Simulation summary

r²SCAN+rVV10 run on I-43d Bi4Si3O12(110) on P4/nmm CaHI(001) finished: work of interfacial separation = 0.22 J/m^2, shortest interfacial contact distance = 2.12 Å, interfacial dipole energy = -0.65 eV
r²SCAN+rVV10 run on Ga2O3(100) (C2/m) with a PdAs2(100) (Pa-3) overlayer (remark: this method failed a lab check: work of separation) finished: work of interfacial separation = 0.33 J/m^2
r²SCAN+rVV10 run on R-3m NaInSe2(10-14) on Pmc21 ScAlN2(110) [wurtzite (10-10)] finished: work of interfacial separation = 0.93 J/m^2, shortest interfacial contact distance = 2.16 Å, interfacial dipole energy = 0.34 eV
r²SCAN+rVV10 run on NaN3(01-12) (R-3m) with a SiO2(001) (P4_12_12) overlayer finished: work of interfacial separation = 1.18 J/m^2, shortest interfacial contact distance = 1.78 Å, interfacial dipole energy = 2.82 eV